## TaCoNi2 (Amm2), (100) surface
the study of adsorption in the RPA (on RPBE's orbitals and structures) results
energy of on-top CO relative to the most favourable alternative site in the random-phase approximation: -0.09 eV